Computed values

Formula, Symmetry, Theory, Theoretical VBM–CBM gap [eV]
MgCN2, Pnma, revTPSS, 4.54
NpS4Cl4, C2/m, HSE, 0.82
rubidium sodium iridium chloride (Rb2NaIrCl6), I4/m, HSE, 3.20
C8H6Br2CdN4, Cmcm, r2SCAN+rVV10, 2.00